Calculated properties

r2SCAN+rVV10 shifted to the HSE06 gap run on C12H8MnN2Se3Sn [P-1] finished: refractive index at 589 nm in a direction 45° from the b axis = 1.93, principal refractive index at 589 nm (42° from a) = 2.25, index of refraction at 589 nm for light polarized 36° from the c-axis = 2.37